Calculated properties

Task: estimate the r2SCAN result for Sc5La3O12 [Ia-3d, cubic].
Answer: E_above_hull 81 meV per atom, energy of cohesion 7.06 eV/atom and ρ_calc 4.86 g cm⁻³

Q: What does r2SCAN give for a neutral Fe vacancy in Cu2FeGeSe4 [I-42m] (Fe-rich)?
A: The E_form is 0.82 eV.